First-principles data

SevenNet-0+D3(BJ) (machine-learned potential) gives a sheet of 4H-CdI2 [P63mc] (2 layers) a cleaving energy of 0.22 J/m2.

DFT-LDA gives a 2D form of Sn3S2Se4 [C2/m] (N = 2 layers) a cleaving energy of 0.21 J/m2.

PET-MAD-S 1.6+D3(BJ) (machine-learned potential) gives a 2D form of MoSSe [P-3m1] (N = 2 layers) a cleaving energy of 0.48 J/m2.

MACE-MPA-0+D3(BJ) (machine-learned potential) gives a 2D form of InAlS3 [Cm] (N = 2 layers) a cleaving energy of 0.32 J/m2.

DFT-LDA predicts that a 2D form of SnCuO2 [P4mm] (N = 2 layers) has a cleaving energy of 0.45 J/m2.

r²SCAN+D3(BJ) predicts that a sheet of InGaS2 [P-3m1] (2 layers) has a cleaving energy of 0.28 J/m2.

PBE+D3(BJ) predicts that a 2D form of Sb4SSe2Te3 [Cm] (thickness 1 layer) has a cleaving energy of 0.44 J/m2.

SevenNet-0+D3(BJ) (machine-learned potential) predicts that a 2D form of δ-gallium monoselenide (N = 2 layers) has a cleaving energy of 0.31 J/m2.

MACE-MPA-0+D3(BJ) (machine-learned potential) gives a 2D form of Sn3ZnO4 [Amm2] (thickness 1 layer) a cleaving energy of 0.46 J/m2.

SevenNet-0+D3(BJ) (machine-learned potential) predicts that a sheet of PtS2 [P-3m1] (1 layer) has a cleaving energy of 0.72 J/m2.

DFT (PBE) predicts that a 2D form of HfSeTe [P3m1] (N = 3 layers) (remark: doubtful: it includes the strain energy of another functional's geometry) has a cleaving energy of -0.06 J/m2.

PBE+D3(BJ) predicts that a 2D form of ordered Mg0.5Zn0.5Cl2 [C2/m] (N = 4 layers) has a cleaving energy of 0.21 J/m2.